MACE-MPA-0 (machine-learned potential) predicts that Pt4Sr5 (C2/m) has a unit cell volume (18 atoms) of 540.0 Å³ and a volume per atom of 30.00 Å³.
r2SCAN meta-GGA gives Ni3Pd2Sb3Sr (Cmcm) a volume of the conventional unit cell (Z = 4) of 690.1 Å³ and a volume per atom of 19.17 Å³.
DFT-LDA predicts that Ga2PoTe4 (I4/m) has a unit cell volume (14 atoms) of 428.2 Å³.
r2SCAN meta-GGA gives ordered CdS0.6Se0.4 (R3m) a conventional cell volume (hexagonal axes, 30 atoms) of 801.8 Å³ and a volume per atom of 26.73 Å³.
DFT-LDA predicts that CuPd3Zn2 (P4/mmm) has a conventional cell volume (6 atoms) of 77.98 Å³.
MACE-MPA-0 (machine-learned potential) gives Zr4ZnPbC2 (P-6m2) a unit cell volume of 142.7 Å³, a number of formula units Z of 1 and a volume per atom of 17.84 Å³.
DFT (PBE) gives MgIn2As2 (R-3m) a cell volume (hexagonal axes) of 386.4 Å³, a number of atoms in the cell of 15 and a volume per atom of 25.76 Å³.
r2SCAN+rVV10 gives O9Pb3Ti2Zr (Pmm2) a unit-cell volume (15 atoms) of 200.0 Å³ and a volume per atom of 13.34 Å³.
r2SCAN+rVV10 gives ordered RbTe0.5S0.5 (Pnma) a unit cell volume of 570.6 Å³ and a number of atoms in the cell of 16.
MACE-MPA-0+D3(BJ) (machine-learned potential) gives AlO4ScZn (Imma) a unit cell volume (28 atoms) of 302.8 Å³.
HSE06 hybrid DFT predicts that BiFHfO3 (P4/nmm) has a conventional cell volume (Z = 2) of 150.6 Å³.
r2SCAN meta-GGA gives F6LiPa (Fm-3m) a unit-cell volume of 558.4 Å³ and a number of formula units Z of 4.
r2SCAN+rVV10 gives AsNaRh2Zn (I4/mmm) a unit-cell volume of 329.2 Å³ and a number of atoms in the cell of 20.
DFT-LDA predicts that Hf4Ta3 (Imm2) has a unit-cell volume of 268.7 Å³ and a number of formula units Z of 2.
MACE-MPA-0+D3(BJ) (machine-learned potential) predicts that Br2Cl6HfZr (P1) has a unit-cell volume of 291.2 Å³ and a number of formula units Z of 1.
DFT-LDA gives TiO2 (titanium(IV) oxide) (P63/mmc) a cell volume of 283.8 Å³, a number of formula units Z of 4 and a volume per atom of 23.65 Å³.